{"formula": "MgHfWO6", "sg": "P42nm", "case": "holes", "xc": "r2SCAN + spin-orbit coupling", "900 K Seebeck coefficient when doped to 1e+18 carriers per cubic centimeter [μV/K]": 727, "900 K Seebeck coefficient when doped to 1e+19 carriers per cubic centimeter [μV/K]": 529, "900 K Seebeck coefficient when doped to 1e+20 carriers per cubic centimeter [μV/K]": 332, "900 K Seebeck coefficient when doped to 1e+21 carriers per cubic centimeter [μV/K]": 149}
{"formula": "rubidium dodecahydro-closo-dodecaborate", "sg": "Fm-3, No. 202", "xc": "r2SCAN meta-GGA", "rms vibrational amplitude of rubidium along a single axis at T = 298 K [Å]": 0.168, "rms vibrational amplitude of boron along a single axis at T = 298 K [Å]": 0.149, "rms vibrational amplitude of hydrogen along a single axis at T = 298 K [Å]": 0.205}
{"formula": "WIr/GaP(100) stack", "xc": "r2SCAN with HSE06 band edges", "remark": "this method failed its lab check", "E_c − E_F at the interface [eV]": 1.36, "E_F − E_v at the interface [eV]": 0.88}
{"formula": "indium phosphate", "sg": "I4_1/amd, No. 141", "case": "substitutional Cd impurity at the In site, 1 in 6", "xc": "DFT (PBEsol)", "energy of substitution [eV]": 2.99}
{"formula": "Na3CrPu2Se6", "sg": "C2/m, No. 12", "xc": "r2SCAN meta-GGA", "electron band mass [m0]": 2.30}
{"formula": "BaZn2N2(102)", "sg": "I4_1/amd, No. 141", "xc": "r2SCAN meta-GGA", "remark": "may be polar", "surface energy γ [J/m^2]": 0.91}
{"formula": "BaSnS2", "sg": "Pm, No. 6", "xc": "r2SCAN+rVV10 and r2SCAN", "maximum TSM electromechanical coupling k² [%]": 4.3, "thin-film piezo coefficient e31f (max.) [C m⁻²]": 0.48, "maximum thin-film energy harvesting figure of merit [GPa]": 1.8}
{"formula": "CaLa2ThN4", "sg": "I4/mmm, No. 139", "xc": "r2SCAN meta-GGA", "formation energy relative to the convex hull [meV/atom]": 15, "cohesive energy [eV per atom]": 5.95, "ρ [g/cm^3]": 7.08, "formation energy with SOC [eV per atom]": -1.573}
{"formula": "thionyl fluoride", "sg": "P2_1/c, No. 14", "xc": "r2SCAN+rVV10", "m_e* at 5° from a [m0]": 4.8, "electron m* (∥ b) [m0]": 5.5, "m_e* (5° from c*) [m0]": 27}
{"formula": "Tl3LaAc2Te6", "sg": "C2/m", "xc": "r2SCAN+rVV10", "mean Bader charge on thallium atoms [e]": 0.49, "mean Bader charge on lanthanum atoms [e]": 1.74, "mean Bader charge on actinium atoms [e]": 1.89, "mean Bader charge on tellurium atoms [e]": -1.17}
{"formula": "HfTa2Pt2S10", "sg": "C2/m, No. 12", "xc": "HSE06+D3(BJ)", "heat of formation [eV per atom]": -1.02}
{"formula": "Ta2HfSnSe8", "sg": "C2/m, No. 12", "xc": "r2SCAN+D3(BJ)", "electronic density of states near the Fermi level (within about 0.4 eV) [states/eV per atom]": 0.315, "maximum phonon frequency at Γ (simulation cell) [cm⁻¹]": 225.3}
{"formula": "Ba3Y2O6(101)", "sg": "I4/mmm, No. 139", "xc": "r2SCAN meta-GGA", "surface ionisation energy [eV]": 4.15}
{"formula": "NaFeH3", "sg": "P6_3/mmc, No. 194", "case": "spins up-up-down-down", "xc": "MGGAC", "calculated VBM–CBM gap [eV]": 1.50}
{"formula": "tantalum diselenide", "sg": "P-1, No. 2", "xc": "r2SCAN+rVV10", "area-normalized exfoliation energy [meV/Å²]": 22.7, "E_exfol/atom [meV/atom]": 80, "ionization potential of the 2D sheet [eV]": 5.25}
{"formula": "CuIn5Te8", "sg": "C2, No. 5", "xc": "r2SCAN+rVV10", "dE_g/dP [meV/GPa]": 29.1, "calculated volume deformation potential of the band gap a_V [eV]": -0.89, "calculated volume deformation potential of the minimum direct band gap [eV]": -0.89, "bulk modulus (K) [GPa]": 30.5}
{"formula": "InZrF5", "sg": "C2/c", "xc": "r2SCAN meta-GGA", "m*_DOS (electrons) [m0]": 14, "effective density of states for electrons at T = 300 K [per cm³]": 1.3e+21, "energy separation to the next conduction band [eV]": 0.00, "effective hole mass [m0]": 1.8, "hole density-of-states effective mass [m0]": 2.4, "hole effective density of states (Nv) at 300 K [per cm³]": 9.5e+19}
{"formula": "Ga7Te10", "sg": "R32, No. 155", "xc": "r2SCAN meta-GGA", "bandgap (r2SCAN, SOC not included) [eV]": 1.17}
{"formula": "C6H2O2N2Cl2", "sg": "P-1", "xc": "r2SCAN+rVV10", "bulk modulus B_0 [GPa]": 14}
{"formula": "Ge5S4Te", "sg": "R-3m", "xc": "PET-OMat-S (machine-learned potential)", "stiffness matrix element C44 [GPa]": 49.88, "ν_H": 0.249, "longitudinal sound speed in the polycrystalline material [km s⁻¹]": 4.632, "transverse wave speed c_T in a polycrystalline solid [km s⁻¹]": 2.680, "Debye temperature Θ_D from the average sound velocity [K]": 318.9}
{"formula": "V(PO4)Cl", "sg": "C2/c", "xc": "r2SCAN+U", "electron effective mass at 2° from [101] [m0]": 1.2, "electron effective mass at 5° from [10−1] [m0]": 18, "electron m* (∥ b) [m0]": 24}
{"formula": "V4SnC2Se", "sg": "P-6m2", "case": "(11-20) surface, 4.6 Å film", "xc": "HISS", "calculated VBM–CBM gap [eV]": 0.00}
{"formula": "Ta3CaN", "sg": "Cmcm, No. 63", "xc": "DFT (PBEsol)", "bulk modulus B_0 [GPa]": 127}
{"formula": "SrPdIn3", "sg": "Pnma, No. 62", "xc": "r2SCAN meta-GGA", "cell volume per atom [Å^3/atom]": 25.0}